Task: estimate the PBE0 result for Hg3PbSSe3 [P3m1] (-4.5% biaxial strain in the (0001) plane, other dimensions held) (remark: doubtful).
Answer: calculated band gap 1.41 eV

Q: What does DFT (r2SCAN) give for InLa3Te6 [Pnnm]?
A: The calculated band gap is 0.66 eV.